DFT results

Q: What does r2SCAN meta-GGA give for amorphous Zr45Si29Ti20Mo6 (remark: a learned potential made the glass; this method failed its lab check)?
A: The total thermal conductivity at 100 K is 1.64 W m-1 K-1, the total thermal conductivity at 150 K is 2.32 W m-1 K-1, the total thermal conductivity at 200 K is 2.97 W m-1 K-1, the total thermal conductivity at 250 K is 3.60 W m-1 K-1, the total thermal conductivity at 400 K is 5.51 W m-1 K-1 and the total thermal conductivity at 500 K is 6.80 W m-1 K-1.

Task: estimate the r2SCAN meta-GGA result for a-Ti30Mg28Zr23N19 (remark: a learned potential made the glass; some cells are partly ordered; this method failed its lab check).
Answer: total thermal conductivity at 100 K 1.49 W m-1 K-1, total thermal conductivity at 150 K 2.12 W m-1 K-1, total thermal conductivity at 200 K 2.70 W m-1 K-1, total thermal conductivity at 250 K 3.27 W m-1 K-1, total thermal conductivity at 400 K 4.93 W m-1 K-1 and total thermal conductivity at 500 K 6.05 W m-1 K-1

Task: estimate the r2SCAN meta-GGA result for a-B20N20W60 (remark: a learned potential made the glass; this method failed its lab check).
Answer: total thermal conductivity at 100 K 1.63 W m-1 K-1, total thermal conductivity at 150 K 2.29 W m-1 K-1, total thermal conductivity at 200 K 2.93 W m-1 K-1, total thermal conductivity at 250 K 3.55 W m-1 K-1, total thermal conductivity at 400 K 5.40 W m-1 K-1 and total thermal conductivity at 500 K 6.66 W m-1 K-1

Task: estimate the r2SCAN meta-GGA result for amorphous Mo52Ta26Si22 alloy (remark: a learned potential made the glass; this method failed its lab check).
Answer: total thermal conductivity at 100 K 1.97 W m-1 K-1, total thermal conductivity at 150 K 2.81 W m-1 K-1, total thermal conductivity at 200 K 3.61 W m-1 K-1, total thermal conductivity at 250 K 4.40 W m-1 K-1, total thermal conductivity at 400 K 6.81 W m-1 K-1 and total thermal conductivity at 500 K 8.46 W m-1 K-1

Task: estimate the r2SCAN meta-GGA result for amorphous Mg45Ca36Zr19 alloy (remark: a learned potential made the glass; the alloy has partly unmixed; this method failed its lab check).
Answer: total thermal conductivity at 100 K 2.29 W m-1 K-1, total thermal conductivity at 150 K 3.30 W m-1 K-1, total thermal conductivity at 200 K 4.28 W m-1 K-1, total thermal conductivity at 250 K 5.25 W m-1 K-1, total thermal conductivity at 400 K 8.18 W m-1 K-1 and total thermal conductivity at 500 K 10.2 W m-1 K-1

Task: estimate the r2SCAN meta-GGA result for amorphous Zr69Ca19B7P5 alloy (remark: a learned potential made the glass; the alloy has partly unmixed; this method failed its lab check).
Answer: total thermal conductivity at 600 K 7.66 W m-1 K-1

Task: estimate the r2SCAN meta-GGA result for amorphous Mo79W21 (remark: a learned potential made the glass; some cells are partly ordered; this method failed its lab check).
Answer: total thermal conductivity at 600 K 15.2 W m-1 K-1